CaPbSn<sub>2</sub>S<sub>4</sub> (space group P2/m, #10) | r2SCAN+rVV10 | avg. Bader charge (Ca): 1.51 e | avg. Bader charge (Pb): 1.00 e | avg. Bader charge (Sn): 1.09 e | avg. Bader charge (S): -1.17 e
BaCu<sub>2</sub>Zn<sub>3</sub> (space group P6/mmm, #191) | r2SCAN meta-GGA | avg. Bader charge (Ba): 1.12 e | avg. Bader charge (Cu): -0.34 e | avg. Bader charge (Zn): -0.15 e
Tl2Ru2O7 (space group Fd-3m) | r2SCAN meta-GGA | avg. Bader charge (Tl): 1.53 e | avg. Bader charge (Ru): 2.00 e | avg. Bader charge (O): -1.01 e
SrCaAgBi (space group F-43m, #216) | r2SCAN+rVV10 | avg. Bader charge (Sr): 1.33 e | avg. Bader charge (Ca): 1.37 e | avg. Bader charge (Ag): -1.03 e | avg. Bader charge (Bi): -1.66 e
Sr<sub>2</sub>HgOsO<sub>6</sub> (space group R3, #146) | r2SCAN meta-GGA | avg. Bader charge (Sr): 1.65 e | avg. Bader charge (Hg): 0.83 e | avg. Bader charge (Os): 2.55 e | avg. Bader charge (O): -1.11 e
Hf<sub>2</sub>IrAu (space group P4/mmm, #123) | r2SCAN meta-GGA | avg. Bader charge (Hf): 1.69 e | avg. Bader charge (Ir): -1.90 e | avg. Bader charge (Au): -1.48 e
CsAlPH (space group P6<sub>3</sub>mc, #186) | r2SCAN meta-GGA | avg. Bader charge (Cs): 0.76 e | avg. Bader charge (Al): 2.17 e | avg. Bader charge (P): -2.13 e | avg. Bader charge (H): -0.80 e
Sr<sub>2</sub>PtScO<sub>6</sub> (space group Fm-3m, #225) | r2SCAN meta-GGA | avg. Bader charge (Sr): 1.64 e | avg. Bader charge (Pt): 1.86 e | avg. Bader charge (Sc): 2.07 e | avg. Bader charge (O): -1.20 e